{"formula": "alpha-alumina", "sg": "R-3c, #167", "case": "O monovacancy paired with an Y atom occupying an Al lattice site", "xc": "r²SCAN", "remark": "a lower state of Y_Al–v_O(+3) may be missing", "transition level above valence band (+3/+2) [eV]": -0.40}
{"formula": "monoclinic hafnium oxide", "case": "O monovacancy paired with an In atom occupying a Hf lattice site", "xc": "PBE0", "transition level above valence band (+2/+1) [eV]": 0.60, "transition level above valence band (+1/-1) [eV]": 3.91, "transition level above valence band (-1/-2) [eV]": 5.87, "transition level above valence band (-2/-3) [eV]": 6.07}
{"formula": "BaAlNbO5 (barium aluminum niobium oxide)", "sg": "C2/c, #15", "case": "Al-on-Nb antisite defect", "xc": "HSE", "transition level above valence band (-1/-2) [eV]": 1.59, "transition level below conduction band (-1/-2) [eV]": 2.89}
{"formula": "Ca2Mg2GeSi", "sg": "P4mm, #99", "case": "B atom occupying a Ge lattice site", "xc": "HSE", "transition level above valence band (0/-1) [eV]": 0.01, "transition level below conduction band (0/-1) [eV]": 0.48}
{"formula": "wurtzite zinc oxide", "case": "Cu atom occupying a Zn lattice site", "xc": "r²SCAN", "remark": "at or just beyond a band edge in HSE06", "transition level above valence band (0/-1) [eV]": 1.64, "observed": "ZnO (P63mc): defect level below the conduction band = 0.17 eV (for Cu, acceptor, approximate)"}
{"formula": "monoclinic zirconia", "sg": "P21/c, #14", "case": "Hf atom occupying a Zr lattice site paired with a Cl atom occupying an O lattice site", "xc": "r²SCAN", "transition level above valence band (+1/0) [eV]": 4.05}
{"formula": "La4Al2O9", "sg": "P21/c", "case": "Al vacancy, site 4e at 0.15 0.19 0.62", "xc": "HSE", "transition level above valence band (+3/+2) [eV]": 0.76, "transition level below conduction band (+3/+2) [eV]": 4.96, "transition level above valence band (+2/+1) [eV]": 1.38, "transition level below conduction band (+2/+1) [eV]": 4.33, "transition level above valence band (+1/0) [eV]": 1.76, "transition level below conduction band (+1/0) [eV]": 3.96}
{"formula": "Pb4ZrTi3O12 (PZT 25/75)", "sg": "I4mm, #107", "case": "Pb-on-Zr antisite defect", "xc": "HSE", "transition level above valence band (0/-2) [eV]": 1.92, "transition level below conduction band (0/-2) [eV]": 1.41}
{"formula": "rutile TiO2", "sg": "P42/mnm", "case": "interstitial H", "xc": "HSE", "remark": "sensitive to the host's soft mode", "transition level above valence band (+1/0) [eV]": 3.16, "transition level below conduction band (+1/0) [eV]": 0.22}
{"formula": "tetragonal SiS2", "sg": "I-42d", "case": "F on S's site", "xc": "DD-RSH-CAM", "transition level above valence band (+1/0) [eV]": 2.42, "transition level below conduction band (+1/0) [eV]": 2.49, "transition level above valence band (0/-1) [eV]": 3.52, "transition level below conduction band (0/-1) [eV]": 1.39, "transition level above valence band (-1/-2) [eV]": 4.72, "transition level below conduction band (-1/-2) [eV]": 0.19}
{"formula": "orthorhombic antimony selenide", "case": "Sb monovacancy, 4c lattice site at (0.03, 0.25, 0.17) in reduced coordinates", "xc": "r2SCAN+rVV10 with HSE06 band edges", "remark": "further charges may be stable", "transition level above valence band (+1/-3) [eV]": 0.54, "transition level below conduction band (+1/-3) [eV]": 0.87}
{"formula": "tetragonal YNbO4", "sg": "I41/a", "case": "W on Nb's site", "xc": "HSE", "transition level above valence band (+1/0) [eV]": 3.93, "transition level below conduction band (+1/0) [eV]": 1.53}